According to LDA, FeRh2Ge [I4/mmm, #139] (uud spin arrangement) has a magnetic moment of 0.29 μ_B/atom. In the lab, FeRh2Ge (L21 type, tetragonally distorted, I4/mmm) shows a saturation moment per atom of 0.547 μB (77 K, in 3 kOe field, may be unsaturated).